* orthorhombic Rb2Np2Se5 (Cmce, orthorhombic): r²SCAN+rVV10 nearest neighbours (Np–Se) 2.85 Å, nearest neighbours (Rb–Se) 3.39 Å
* Fe7Ga3 (C2/m): r²SCAN largest atomic moment 2.72 μB, magnetisation 1.67 T, size of the spin polarisation at Fermi level 20 %, lead of parallel spins over the best other order 46 meV per magnetic atom
* tetragonal Ba3Sc2Cr2As2O5 (I4/mmm, tetragonal): r²SCAN shear modulus 46.2 GPa, Young's modulus 117 GPa, Poisson ratio 0.27, density 5.52 g/cm³, hydrostatic bulk modulus 83.0 GPa, universal anisotropy index 0.79
* monoclinic C9H10BF3N3P (P21, monoclinic): r²SCAN+rVV10 shifted to the HSE06 gap refractive index at long wavelengths 1.73, electronic permittivity 3.00, refractive index at 589 nm 1.78, birefringence at long wavelengths 0.216, birefringence at 589 nm 0.244, Abbe number 23
* rhombohedral Sc2Ni3Sn2 (R3m, rhombohedral): r²SCAN elastic constant (C11) 202 GPa, elastic constant (C12) 92.7 GPa, elastic constant (C13) 72.5 GPa, elastic constant (C33) 207 GPa, elastic constant (C44) 60.0 GPa, elastic constant (C14) -11.9 GPa
* Ho(CH3ON)2(HCO2)3 (C2): r²SCAN shifted to the HSE06 gap refractive index at long wavelengths 1.61, electronic permittivity 2.58, refractive index at 589 nm 1.62, birefringence at long wavelengths 0.042, birefringence at 589 nm 0.044, Abbe number 51
* monoclinic Cs2Li2SrBr6 (C2/m, monoclinic): r²SCAN+rVV10 energy above hull 63 meV/atom, cohesive energy 3.41 eV/atom, density 3.50 g/cm³
* rhombohedral Li3TlCl6 (R3, rhombohedral): r²SCAN volume 21.2 Å³ per atom
* monoclinic Nb2V5Mo5 (C2/m, monoclinic): r²SCAN states at the Fermi level per eV per atom of its element (Nb 4d) 0.53, states at the Fermi level per eV per atom of its element (V 3d) 0.94, states at the Fermi level per eV per atom of its element (Mo 4d) 0.42
* hexagonal Zr4AlC2S (P-6m2, hexagonal): r²SCAN superconducting temperature at other mu star (0.10) 0.00 K, superconducting temperature at other mu star (0.16) 0.00 K
* monoclinic HfNb17C15 (Cm, monoclinic): MS-PBEl density of states within about 0.4 eV of the Fermi level 0.323 states/eV per atom
* TiAl3(101)/BaS(100) contact: r²SCAN+rVV10 with HSE06 band edges (remark: this method failed a lab check: a barrier's change between two metals on one substrate) electron barrier 0.31 eV, hole barrier 2.75 eV
* cubic NbPtGa (F-43m, cubic), mobile electrons: HSE06 + spin-orbit coupling highest power factor over relaxation time (with a coefficient of at least 100 microvolt per K, 600 K) 20 ×10¹⁰ W/(m K² s), highest power factor over relaxation time (with a coefficient of at least 100 microvolt per K, 900 K) 45 ×10¹⁰ W/(m K² s)
* triclinic C9H5N (P-1, triclinic): HLE17 calculated band gap 3.15 eV
* tetragonal YCu3Ga4 (P4/mmm, tetragonal): r²SCAN mean Bader basin volume (Y) 16.0 Å³, mean Bader basin volume (Cu) 16.3 Å³, mean Bader basin volume (Ga) 16.6 Å³
* monoclinic Ir2Cu2S3O3 (Cm, monoclinic): SevenNet-l3i5 (machine-learned potential) energy of formation -0.32 eV per atom
* monoclinic MgV4O10 (Pm, monoclinic): r²SCAN+U elastic constant (C46) -6.4 GPa
* trigonal CsPbScCl6 (P312, trigonal): r²SCAN+rVV10 energy above hull 65 meV/atom, cohesive energy 3.89 eV/atom, density 3.12 g/cm³, formation energy with spin-orbit coupling -2.080 eV/atom
* orthorhombic YGe2 (Cmcm, orthorhombic): r²SCAN absorption of a small sphere in water (400 to 700 nm) 18 μm²/μm³, absorption of a small sphere in water (700 to 1350 nm) 5.9 μm²/μm³
* orthorhombic CaAl2SiS6 (Cmce, orthorhombic): r²SCAN highest zone-centre line's slope with pressure 4.08 cm⁻¹ per GPa, highest zone-centre line's Grüneisen parameter 0.22, highest Raman-active line's slope with pressure 3.96 cm⁻¹ per GPa, least Grüneisen parameter of a zone-centre line above 50 cm⁻¹ 0.10, bulk modulus under hydrostatic pressure 32 GPa, highest vibration at Γ, without the longitudinal shift 597 cm⁻¹
* Pd2B(010) deposited on OsSi(100): r²SCAN+rVV10 shortest distance across 2.03 Å, interface dipole -0.32 eV
* monoclinic ordered MgS0.6Se0.4 (Cm, monoclinic): GGA-PBEsol mean electron mass 0.22 electron masses
* wurtzite magnesium selenide: r²SCAN band edge's slope at 300 K (valence edge at a fixed lattice) 0.49 meV/K, band edge's zero point shift (valence edge at a fixed lattice) 100 meV, band edge's shift at 300 K (valence edge at a fixed lattice) 206 meV
* orthorhombic La3Pd5 (Cmcm, orthorhombic): r²SCAN interband ε2 (3 eV) 15, interband ε2 (5 eV) 9.0
* orthorhombic CaIrInSn (Amm2, orthorhombic): r²SCAN (remark: metallic, and in good metals electrons carry most of the heat) bulk over shear modulus 2.06, longitudinal sound speed 3.93 km/s, transverse sound speed 2.13 km/s, mean sound speed 2.38 km/s, Debye temperature 252 K, minimum lattice thermal conductivity 0.58 W/(m K)
* cubic Ga4Bi3N (Pm-3m, cubic): r²SCAN density 8.289 g/cm³, mean distance to the nearest neighbour 2.845 Å, lattice constant a 5.691 Å, mean distance from the Bi site to its 6 nearest neighbours 2.845 Å
* trigonal SiAs4Te7 (P-3m1, trigonal): r²SCAN net moment 0.00 μB per atom
* C10H24Br6Ga2P2 (P-1): r²SCAN+rVV10 mean Bader charge (Ga) 1.28 e, mean Bader charge (C) -0.40 e, mean Bader charge (P) 1.72 e, mean Bader charge (H) 0.05 e, mean Bader charge (Br) -0.54 e
* orthorhombic bismuth selenide (Pnma, orthorhombic), Zr_Bi, on the 4c site with fractional coordinates (0.01, 0.25, 0.17): HSE transition level above valence band (+2/+1) 0.16 eV, transition level below conduction band (+2/+1) 1.37 eV, transition level above valence band (+1/0) 1.53 eV, transition level below conduction band (+1/0) 0.00 eV
* orthorhombic Sc3As2S (Immm, orthorhombic): r²SCAN resistivity at 300 K 16.6 μΩ cm
* monoclinic Fe5Al (C2/m, monoclinic): r²SCAN shear modulus 87.7 GPa, Young's modulus 223 GPa, Poisson ratio 0.27, density 7.10 g/cm³, hydrostatic bulk modulus 160 GPa, universal anisotropy index 1.5
* SrCuAsF (P4/nmm): r²SCAN shear modulus 34.5 GPa, Young's modulus 88.5 GPa, Poisson ratio 0.28, density 5.62 g/cm³, hydrostatic bulk modulus 66.5 GPa, universal anisotropy index 0.66